Simulation summary

Compound	Symmetry	Theory	Spin polarization P of the electric current [%]
Cu2Nb3S6	P3m1	r2SCAN+rVV10	-1
Rb5F6	C2/m	r2SCAN	-100